According to r²SCAN, Sr$_{2}$In$_{3}$Ge [Pmm2] has an energy above hull (E$_{hull}$) of 73 meV per atom, a cohesive energy of 2.98 eV per atom, a DOS at E$_{F}$ of 0.36 per eV per atom, a bare Sommerfeld coefficient of 5.04 mJ/(mol K²) and a mass density of 5.35 g cm⁻³.

At the r²SCAN level, WRu$_{5}$ [Amm2] shows an energy above hull (E$_{hull}$) of 48 meV per atom, a cohesive energy of 6.57 eV per atom, a DOS at E$_{F}$ of 0.86 per eV per atom, a bare Sommerfeld coefficient of 12.18 mJ/(mol K²), a mass density of 13.73 g cm⁻³ and a formation energy with SOC of 0.003 eV per atom.